Simulation summary

MgNiRuIn (space group F-43m) by r2SCAN -> Ni 3d projected DOS at the Fermi level (states/eV per Ni atom) 0.46, Ru 4d projected DOS at the Fermi level (states/eV per Ru atom) 0.92, In 5s projected DOS at the Fermi level (states/eV per In atom) 0.037, In 5p projected DOS at the Fermi level (states/eV per In atom) 0.17
Hf2MnIr (space group Fm-3m), compare: mixture by LDA against the same mixture relaxed again -> LDA energy relative to the mixture of competing phases -12 meV/atom